First-principles data

Calculations on L21 TiFe2Ga (under biaxial strain of +1.5% in the (001) plane) with DFT-PBEsol yield a total magnetic moment per atom of 0.22 μB per atom. With r2SCAN+rVV10, we obtain for Li5InTe3 (Cmcm) a total magnetic moment per atom of 0.00 μB per atom.